TlWOBr4 (C2/m); r2SCAN+rVV10; unit cell volume (14 atoms) 362.4 Å³; volume per atom 25.89 Å³
WLiRbO4 (I-4); r²SCAN; volume of the conventional unit cell (14 atoms) 261.3 Å³
dimolybdenum nitride (R-3m); PET-OMat-S (machine-learned potential); unit-cell volume (hexagonal axes, 9 atoms) 108.6 Å³; volume per atom 12.06 Å³
Pt4Ir (I4/m); SCAN; volume of the conventional unit cell 145.5 Å³; number of atoms in the cell 10; volume per atom 14.55 Å³
Zr2N2Te (P63/mmc); MS-PBEl; unit cell volume 167.6 Å³; number of atoms in the cell 10
Mg3Th2Y (P-3m1); r²SCAN; volume of the conventional unit cell (Z = 1) 168.7 Å³; volume per atom 28.11 Å³
Sn4Na9 (Cmcm); PBE; unit cell volume (52 atoms) 1496 Å³
carbon (Fd-3m); r2SCAN+rVV10; cell volume V 45.04 Å³; number of atoms in the cell 8
Ti2PbO6 (C2/m); r2SCAN+U; unit cell volume (18 atoms) 217.8 Å³
Ba2CaN2 (I4/mmm); PET-OMAD-S (machine-learned potential); unit cell volume (Z = 2) 251.9 Å³; volume per atom 25.19 Å³
CsLuMn2O6 (P-6m2); MACE-MPA-0 (machine-learned potential); unit cell volume (Z = 1) 127.6 Å³
TlFrTe2 (I4/mcm); r2SCAN+rVV10; volume of the unit cell (Z = 4) 656.5 Å³